First-principles data

Crystal  Space group  Case  Theory  Remark  Result
zinc-blende SiGe  -  biaxially strained by +1% in the (001) plane  BLYP  -  hole mass (harmonic mean over directions) 0.072 m_e; energy relative to the unstrained cell 1.750 meV/atom; mean in-plane stress, positive in tension 1.272 GPa
AlB3N4  Imm2  under an applied pressure of 1.5 GPa  r2SCAN+D3(BJ)  doubtful  hole mass (harmonic mean over directions) 1.131 m_e
monoclinic HfO2  -  [010] axis strained by +3%, remaining dimensions unchanged  DFT (PBE)  -  hole mass (harmonic mean over directions) 2.646 m_e; energy relative to the unstrained cell 11.69 meV/atom; uniaxial stress, positive in tension 10.77 GPa
LiH2AlCO5  Imma  -  DFT-LDA  doubtful  hole mass (harmonic mean over directions) 3.158 m_e